Computed values

We ran r²SCAN on WRhPt in I4mm, tetragonal and found that its unit cell volume (Z = 2) is 89.10 Å³.

When Cd2SbBF4 in P2_12_12_1, orthorhombic is calculated with r2SCAN+rVV10, the unit cell volume (Z = 4) is 659.8 Å³.

When NaTiO2 in R3m is calculated with GGA-PBEsol, the cell volume V (hexagonal axes) is 125.7 Å³ and the number of atoms in the cell is 12.

When CoC2N2SeS in Cm, monoclinic is calculated with r2SCAN+rVV10, the volume of the conventional unit cell (14 atoms) is 237.0 Å³.

When PbSnTe2 in R-3m, rhombohedral is calculated with PET-OMat-S (machine-learned potential), the unit cell volume (hexagonal axes, 12 atoms) is 410.7 Å³.

When LiCdSb in F-43m is calculated with HSE06+D3, the unit cell volume (Z = 4) is 278.3 Å³.

We ran r²SCAN on MnCoGe in Pnma, orthorhombic and found that its unit cell volume is 155.8 Å³ and its number of atoms in the cell is 12.

We ran LDA on GeSc2TiO6 in R3, rhombohedral and found that its conventional cell volume (hexagonal axes, Z = 3) is 341.6 Å³.

When La2AgCuGe4 in P-4m2, tetragonal is calculated with GGA-PBE, the volume of the unit cell (Z = 1) is 181.3 Å³ and the volume per atom is 22.66 Å³.

We ran PBE+U on GdRe4P12 in Im-3, cubic and found that its volume of the unit cell is 555.9 Å³ and its number of atoms in the cell is 34.

When Bi4As2S3 in C2/m, monoclinic is calculated with r2SCAN+rVV10, the unit cell volume is 985.0 Å³ and the number of atoms in the cell is 36.

We ran GGA-PBEsol on Zr3CuAl3Ge2 in P-62m, hexagonal and found that its cell volume (9 atoms) is 150.6 Å³ and its volume per atom is 16.73 Å³.

When fluorite-type PtSn2 in Fm-3m, cubic is calculated with vdW-DF, the conventional cell volume (Z = 4) is 303.7 Å³.

We ran PET-OMAD-S (machine-learned potential) on MgCdS2 in P3m1, trigonal and found that its cell volume V is 189.2 Å³ and its number of formula units Z is 2.

When L12 Fe3Pt in Pm-3m, cubic is calculated with r²SCAN, the unit cell volume (Z = 1) is 52.48 Å³ and the volume per atom is 13.12 Å³.

When InGa2Te3 in C2/m, monoclinic is calculated with PET-OMAD-S+D3(BJ) (machine-learned potential), the volume of the conventional unit cell (24 atoms) is 695.0 Å³.

When Ga3Al3N5As in P3m1 is calculated with PET-MAD-S 1.6 (machine-learned potential), the volume of the conventional unit cell is 148.6 Å³ and the number of atoms in the cell is 12.

When Sc2Sn7 in I-4m2, tetragonal is calculated with r²SCAN, the volume of the unit cell (Z = 4) is 904.7 Å³.

When Sc3S4 in C2/m is calculated with r2SCAN+rVV10, the unit-cell volume is 278.3 Å³ and the number of atoms in the cell is 14.

We ran EAM (force field) on Cu4Ag2Al9 in C2/m, monoclinic and found that its volume of the unit cell (Z = 2) is 466.5 Å³.

We ran r²SCAN on Ir2Co3Ag in P3m1 and found that its volume of the unit cell is 79.87 Å³, its number of formula units Z is 1 and its volume per atom is 13.31 Å³.

We ran AM05 on Ta3Sb in Pm-3n, cubic and found that its volume of the unit cell is 143.7 Å³ and its number of formula units Z is 2.

When Ba3SrO2I4 in Cm, monoclinic is calculated with MACE-MPA-0 (machine-learned potential), the unit cell volume is 724.0 Å³, the number of atoms in the cell is 20 and the volume per atom is 36.20 Å³.

When Pb3SnS2Se2 in Cmmm is calculated with PET-MAD-S 1.6 (machine-learned potential), the volume of the unit cell is 442.8 Å³ and the number of atoms in the cell is 16.

When BaGa3Sn in I4mm is calculated with r²SCAN, the unit cell volume (10 atoms) is 249.1 Å³.

We ran GGA-PBEsol on KN3 in R-3m, rhombohedral and found that its unit-cell volume (hexagonal axes) is 242.1 Å³ and its number of formula units Z is 3.

When Ba2STe in R3m, rhombohedral is calculated with LDA, the unit cell volume (hexagonal axes, 12 atoms) is 427.2 Å³ and the volume per atom is 35.60 Å³.

We ran LDA on Ti3GeO8 in Imm2, orthorhombic and found that its unit cell volume (Z = 2) is 270.7 Å³.

We ran r²SCAN on NaCuV2O6 in C2/c, monoclinic and found that its unit cell volume is 533.2 Å³, its number of atoms in the cell is 40 and its volume per atom is 13.33 Å³.

We ran AM05 on MgLaZnIn2 in I4mm, tetragonal and found that its unit-cell volume (Z = 2) is 237.1 Å³.

When La2FeAlO6 in R-3 is calculated with PET-OMat-S (machine-learned potential), the cell volume V (hexagonal axes) is 346.1 Å³ and the number of formula units Z is 3.

When CaCuO2 in P6122 is calculated with r2SCAN+U, the unit cell volume (24 atoms) is 321.8 Å³ and the volume per atom is 13.41 Å³.